DFT results

Within LDA, Pb₄SnSe₅ in R3̄m is found to have a unit cell volume (hexagonal axes) of 802.8 Å³ and a number of atoms in the cell of 30.

YAl₃C₃ in P6₃/mmc was studied in r2SCAN+D3, where its unit cell volume (Z = 2) equals 173.2 Å³.

In₃Al₂As₂Sb₃ in Imm2 was studied in SevenNet-l3i5 (machine-learned potential), where its unit cell volume (20 atoms) equals 623.7 Å³ and its volume per atom equals 31.18 Å³.

Within B3PW91, Ga2Se2Te in I41md is found to have a unit cell volume (20 atoms) of 594.3 Å³ and a volume per atom of 29.71 Å³.

Hf₂SnN MAX phase was studied in HSE12s, where its unit cell volume (8 atoms) equals 132.9 Å³.

Ag₅Cu in P4/mmm was studied in TM, where its unit cell volume (6 atoms) equals 95.26 Å³.

TiHf2B6 in P6/mmm was studied in r²SCAN, where its unit cell volume equals 85.24 Å³ and its number of atoms in the cell equals 9.

VN₃S₂Br₂ in P1̄ was studied in r2SCAN+rVV10, where its unit cell volume (16 atoms) equals 325.6 Å³.

Within r²SCAN, CuTi₁₀N₈ in P1 is found to have a unit cell volume (19 atoms) of 199.7 Å³.

Within GGA-PBEsol, Hf₂NbTiN₂ in Amm2 is found to have a unit cell volume of 166.5 Å³ and a number of atoms in the cell of 12.

Within PET-OMat-S (machine-learned potential), Ti₆CN₅ in P6̄m2 is found to have a unit cell volume (12 atoms) of 120.0 Å³.

CoZnAl in F4̄3m was studied in GGA-PBEsol, where its unit cell volume (Z = 4) equals 173.1 Å³.